{"compound": "lead(IV) sulfide", "space_group": "Pa-3, #205", "method": "r2SCAN+rVV10", "volume [Å³/atom]": 27.2}
{"compound": "Ba2PtCuSb2", "space_group": "P-6m2", "method": "GGA-PBEsol", "volume [Å³/atom]": 28.5}
{"compound": "titanium vanadium carbide Ti3VC4", "space_group": "Pm-3m, #221", "method": "r²SCAN", "volume [Å³/atom]": 9.8}
{"compound": "cesium rubidium potassium iodide CsRbK2I4", "space_group": "P2/m, #10", "method": "r2SCAN+rVV10", "volume [Å³/atom]": 47.6}
{"compound": "B3N2P", "space_group": "Fmm2, #42", "system": "pressurized to 3 GPa", "method": "PET-OMat-S+D3(BJ) (machine-learned potential)", "volume [Å³/atom]": 10.3}
{"compound": "scandium tin nitride Sc18Sn4N17", "space_group": "R-3m, #166", "method": "r2SCAN+rVV10", "volume [Å³/atom]": 13.1}
{"compound": "HgMgGe2P4", "space_group": "I-4, #82", "system": "uniaxial [001] strain of +1.2%", "method": "SevenNet-0+D3(BJ) (machine-learned potential)", "volume [Å³/atom]": 22.1}
{"compound": "Co-Ni-Al compound CoNi5Al2", "space_group": "I4/mmm, #139", "method": "GGA-PBEsol", "volume [Å³/atom]": 10.9}